Compound  Space group  Functional  Result
NbFe4Al5  C2/m  PBEsol  cell volume V (Z = 2) 250.2 Å³
cubic antiperovskite MgNi3C  -  r2SCAN+D4  cell volume V 53.75 Å³; number of formula units Z 1
Ir3Se8  R-3, no. 148  r2SCAN  cell volume V (hexagonal axes, Z = 3) 653.4 Å³
LiCdSb  P63mc  r2SCAN+rVV10  cell volume V 144.2 Å³; number of formula units Z 2
AgGaSe2  P-4m2, no. 115  SevenNet-l3i5 (machine-learned potential)  cell volume V 103.1 Å³; number of atoms in the cell 4; volume per atom 25.79 Å³
GaGeAsSe  P-3m1, no. 164  r2SCAN+rVV10  cell volume V (Z = 2) 195.7 Å³
CH4N2S  P4/nmm  HSE06+D3(BJ)  cell volume V (16 atoms) 176.9 Å³
KLaBi  I4/mmm  PBE  cell volume V (Z = 4) 504.3 Å³; volume per atom 42.02 Å³
gamma-GaSe  R3m, no. 160  HSE06+D3  cell volume V (hexagonal axes) 284.5 Å³; number of formula units Z 6; volume per atom 23.71 Å³
zinc-blende AlP  F-43m, no. 216  PBEsol  cell volume V (Z = 4) 163.5 Å³; volume per atom 20.43 Å³
Ti2VS6  P-1, no. 2  r2SCAN+rVV10  cell volume V (18 atoms) 338.4 Å³; volume per atom 18.80 Å³
Ti3GaC  Cmcm, no. 63  r2SCAN+D3(BJ)-ATM  cell volume V 278.0 Å³; number of formula units Z 4; volume per atom 13.90 Å³
VO2(M1)  -  r2SCAN+U  cell volume V (Z = 4) 118.6 Å³; volume per atom 9.880 Å³
antiperovskite La3AlC  -  r2SCAN  cell volume V (Z = 1) 142.2 Å³
Na2LiSn  P63/mmc, no. 194  r2SCAN  cell volume V 216.2 Å³; number of atoms in the cell 8
ordered P2Se0.75S0.25  Cm, no. 8  rVV10  cell volume V 529.1 Å³; number of atoms in the cell 24